First-principles data

Compound & Symmetry & Theory & Result \\
\hline
orthorhombic V$_4$WOs & Cmmm, #65 & DFT-HSE06 & unit-cell volume 161.5 Å³; number of formula units Z 2 \\
GeSSe & P3m1 & PBE+D3(BJ) & unit-cell volume 62.46 Å³; number of atoms in the cell 3 \\
TiMo2Sb & P42/mmc & DFT-PBEsol & unit-cell volume 130.0 Å³; number of formula units Z 2; volume per atom 16.24 Å³ \\
tetragonal V$_3$Te$_2$ & I4/mmm, #139 & r2SCAN+rVV10 & unit-cell volume 198.3 Å³; number of formula units Z 2 \\
VPt3 & Pm-3m & DFT-PBEsol & unit-cell volume 57.87 Å³; number of formula units Z 1 \\
tetragonal Ti$_4$FeCo$_5$ & P4/mmm, #123 & DFT-r2SCAN & unit-cell volume 129.6 Å³; number of atoms in the cell 10; volume per atom 12.96 Å³ \\
monoclinic nickel(III) fluoride (NiF$_3$) & C2/m, #12 & r2SCAN+U & unit-cell volume 482.6 Å³; number of formula units Z 8 \\
pauflerite (oxovanadium(IV) sulfate) & - & r2SCAN+rVV10 & unit-cell volume 320.6 Å³; number of formula units Z 4; volume per atom 11.45 Å³ \\